Compound; Space group; System; Functional; Result
RbPdO6Br; P312; -; mBEEF; theoretical direct band gap 1.929 eV
SrMg22Ga6; Fm-3m; -; DFT-r2SCAN; "volume-normalized absorption cross section of a small nanosphere in water (400–700 nm) 10 μm²/μm³; volume-normalized absorption cross section of a small nanosphere in water (700–1350 nm) 3.3 μm²/μm³"
POF; P21; -; r²SCAN and r²SCAN+rVV10; "refractive index for light polarized at θ = 86° from z and φ = 0° from x 1.506; refractive index for light polarized at θ = 4° from z and φ = 180° from x 1.661; n_b 1.743"
La3Co2Ge7; Cmmm; -; DFT-r2SCAN; "product of resistivity and electron mean free path along the least favourable axis 48.9 ×10⁻¹⁶ Ω m²; transport spin polarisation 16 %"
KAs4O6Br; P6/mmm; at 300 K; r²SCAN+rVV10; "third-order anharmonic force in classically sampled thermal configurations as a percent of the harmonic force 15; Γ_4ph as a percentage of Γ_total for heat-carrying phonons 23; 100 × κ_C/(κ_P + κ_C) 11"
ZnCN2(100)/BeO(10-10) interface; -; -; r²SCAN+rVV10; "ideal work of separation (W_sep) 0.691 J m⁻²; minimum interfacial distance 1.85 Å; dipole-induced potential shift at the interface -0.00645 eV"
V4SiTe4S4; F-43m; -; DFT-r2SCAN; "V-projected mean phonon frequency 218 cm-1; Si-projected mean phonon frequency 328 cm-1; Te-projected mean phonon frequency 114 cm-1; S-projected mean phonon frequency 256 cm-1"
ZrPd7Sn2; I4/mmm; -; DFT-r2SCAN; "Re ε_r at 633 nm wavelength -1.8; ε_2 at 633 nm 35"
ErScO2; R-3m; -; DFT-PBEsol; "DOS near E_F (about ±0.2 eV) 1.875 states/eV per atom; mean Fermi speed 0.647 10⁵ m/s; spin polarisation near the Fermi level -90.86 %; largest on-site spin moment 2.646 μ_B"
BaSrNCl; R-3m; -; r²SCAN+rVV10; "E above hull 9 meV/atom; E_coh 4.27 eV/atom; D_calc 4.58 g/cm³"
B13C2(01-12)/Nb5Te4(100) interface; -; -; r²SCAN+rVV10; "ideal work of separation (W_sep) 1.44 J m⁻²; minimum interfacial distance 2.15 Å; contact potential difference (CPD) 1.03 eV"
Sn3Ge2C; I-4m2; uniaxially strained by -1% along [001]; PET-OMAD-S (machine-learned potential); volume per atom 24 Å^3/atom
Pt3RhTe8; C2/m; -; r²SCAN+rVV10; "intensity reflection coefficient at 450 nm 62 %; intensity reflection coefficient at 550 nm 61 %; intensity reflection coefficient at 633 nm 59 %; intensity reflection coefficient at 650 nm 59 %"
SrRu2O6; P63/mcm; -; r²SCAN shifted to the HSE06 gap; "zero-frequency electronic refractive index 2.51; ε_∞ 6.28; 589 nm refractive index 2.87; birefringence Δn at long wavelengths 0.448; birefringence at 589 nm 0.672; direct absorption edge (α = 1 μm⁻¹) 2.47 eV"
C21H15BiO6; R3; -; DFT-HSE06; "theoretical direct band gap 4.38 eV; theoretical band gap with SOC 4.23 eV; theoretical smallest direct gap including spin–orbit coupling (SOC) 4.25 eV"
KCa4(BO3)3; Ama2; barium replacing potassium, in the growth regime where the defect forms most readily; r²SCAN with HSE06 band edges; ΔH_f (E_F = E_VBM + E_g/2) -0.10 eV